Compound & System & Method & DOS near EF (about ±0.2 eV) [states/eV per atom] & Mean carrier speed at the Fermi energy [10⁵ m/s] & Strain energy [meV atom⁻¹] & Average in-plane stress (tensile positive) [GPa] \\
\hline
hexagonal close-packed titanium & (101̄0)-plane biaxial strain: +2.4% & vdW-DF & 1.276 & 2.506 & 11.33 & 4.016 \\